DFT results

Formula & Symmetry & Functional & Interband contribution to ε$_{2}$ at 3 eV & Interband contribution to ε$_{2}$ at 5 eV \\
\hline
TiTa$_{2}$Cr & P4/mmm & r²SCAN & 21 & 13 \\